First-principles data

Crystal  Space group  Theory  Remark  Magnetic moment per formula unit [μB]
ScRuZn2 intermetallic  Fm-3m  r2SCAN  -  0.00
magnesium manganese aluminum oxide (MgMnAlO4)  Imma  r2SCAN+U  -  0.00
Nb2V3Ir  R-3m  r2SCAN  -  0.00
LuSiSe3  R-3  r2SCAN+rVV10  -  0.00
IrCo4Ni3 intermetallic  P3m1  r2SCAN  another spin order may be lower  10.29
RbPd2Bi intermetallic  R-3m  r2SCAN  -  0.00
Ni5Ag  P4/mmm  OFR2  another spin order may be lower  2.99
Y2CS  Fd-3m  HSE06  -  0.00
copper mercury sulfide (CuHgS2)  I-42d  r2SCAN  -  0.00
sodium cobalt protactinium oxide (NaCoPaO4)  Imma  r2SCAN+U  -  0.00
Pd4Pt2AsTe11  P-3m1  r2SCAN  -  0.00
NaAl6Sb7Te8Cl24  P1  r2SCAN+rVV10  -  0.00
NpRh2Ge2  I4/mmm  r2SCAN+SOC  -  4.14
Ba5Cd2Sb4O2  C2/m  r2SCAN  -  0.00
MnAs2O6  P-31m  PBE  other calculations of this phase find no net moment  5.00
VPt2Al3 intermetallic  P-3m1  r2SCAN  the magnetic order is undecided  0.00
Ba3Sr6Ca intermetallic  P2_1/m  r2SCAN  -  0.17
TiCrAl6 intermetallic  P4/mmm  r2SCAN  -  2.36
nickel iron oxide (Ni7Fe10O24)  P3m1  r2SCAN  the magnetic order is undecided  10.00
IrNi6Cu2Ag3  Immm  optPBE-vdW  another spin order may be lower  1.74
cobalt manganese chromium oxide (CoMnCrO4)  C2/c  r2SCAN+U  -  4.00
titanium chromium cobalt silicide (Ti3CrCo4Si4)  Pm  PBEsol  -  1.09
magnesium nickel germanide (Mg2NiGe2)  C2/m  r2SCAN  -  0.00
manganese gallium sulfide (Mn2Ga2S5)  P-3m1  r2SCAN+U+rVV10  -  0.00
Mn3GeI8  R-3m  r2SCAN+U+rVV10  -  0.00
TiNb5 intermetallic  Cmmm  r2SCAN  -  0.00
CoNiAgIr intermetallic  Pmm2  PBEsol+SOC  another spin order may be lower  2.74
manganese cobalt germanide (Mn6Co5Ge)  Pmmm  r2SCAN  -  19.00
CrVO4-type indium phosphate  -  r2SCAN  -  0.00
nickel rhodium germanide (Ni2RhGe)  P4/mmm  r2SCAN  -  1.0
AgGaTe2 (silver gallium telluride)  P-4m2  r2SCAN+rVV10  -  0.00
V2AlC MAX phase  P63/mmc  PBEsol  -  0.00